Computed values

Crystal & Space group & Theory & Remark & Result \\
\hline
RbTlFeCrVO9P & C2/m & r2SCAN+U & the magnetic order is undecided & total spin moment 2.00 μB/formula unit \\
Al2Ba2Te5 & Pc & r2SCAN & - & magnetic moment 0.00 μB per formula unit \\
Ag5PS4Cl2 & Amm2 & r2SCAN+rVV10 & - & net magnetic moment 0.00 μB per formula unit \\
LiVP4O12·6H2O & C2/c & r2SCAN+rVV10 & the magnetic order is undecided & total spin moment 2.00 μB/formula unit \\
NiK2P & P-6m2 & r2SCAN & - & net moment per formula unit 0.00 μB \\
double perovskite EuBa2SbO6 & - & r2SCANh & in its own antiferromagnetic order & magnetic moment 0.00 μB per formula unit \\
As4Te3S3 & P2_1 & r2SCAN & - & total spin moment 0.00 μB/formula unit \\
VGdN2S & Cmcm & PBE & - & net moment 6.77 μB/formula unit \\
SrZn4Ge3 & P4/mmm & r2SCAN & - & net magnetic moment 0.00 μB per formula unit \\
Bi7Ba7O18 & R-3 & r2SCAN+U & - & total magnetic moment 0.00 μB per formula unit \\
Ho4Sr3O9 & R32 & r2SCAN & 4f moments left out & magnetic moment 0.00 μB/formula unit \\
Ir6TaHf & P4/mmm & PBE & - & net moment per formula unit 0.00 μB \\
Co3La2 & Immm & r2SCAN & - & magnetic moment per formula unit 0.00 μB \\
AlAuTh & F-43m & r2SCAN & - & net moment per formula unit 0.00 μB \\
Fe2La3O10 & C2/m & r2SCAN+U & - & magnetic moment 7.00 μB/formula unit \\
V5TaO12 & C2/m & r2SCAN & another spin order may be lower & net magnetic moment 6.00 μB per formula unit \\
IrCo & R-3m & PBE & other calculations of this phase find no net moment & magnetic moment 1.47 μB per formula unit \\
Ni9S8 & Fm-3m & r2SCAN & - & net magnetic moment 4.81 μB/formula unit \\
Cu2MnIn & Fm-3m & LAK & - & net moment per formula unit 3.95 μB \\
ammonium chloride & P-43m & r2SCAN+D4 & - & net magnetisation per formula unit 0.00 μ_B \\
SmCrGe3 & P63/mmc & WC & another spin order may be lower & net magnetic moment 7.04 μB/formula unit \\
NaV2S4 & C2/m & PBEsol & the magnetic order is undecided & total magnetic moment 0.00 μB/formula unit \\
PtCo2Ir & R-3m & SOGGA & - & net magnetic moment 4.11 μB per formula unit \\
Co3ScC & Pm-3m & r2SCAN & - & net moment 3.21 μB/formula unit \\
Ir12CoRu2 & I4/m & r2SCAN & another spin order may be lower & total magnetic moment 2.28 μB/formula unit \\
Tc2OsRh2 & R3m & r2SCAN & - & magnetic moment 0.00 μB per formula unit \\
Zn2AsCl & P4_12_12 & r2SCAN+rVV10 & - & net magnetic moment 0.00 μB/formula unit \\
Cu2MgLiP2 & P-3m1 & PBE & - & net magnetisation per formula unit 0.00 μ_B \\
Pt4YCa3 & I4/mmm & r2SCAN & - & magnetic moment per formula unit 0.00 μB \\
Cu2CaO4 & I4_1/a & r2SCAN & - & magnetic moment 0.00 μB per formula unit \\
ZnCuYP2 & P3m1 & r2SCAN & - & magnetic moment per formula unit 0.00 μB \\
AlNi7Zn7LiO16 & R3m & r2SCAN+U & - & magnetic moment per formula unit 2.00 μB \\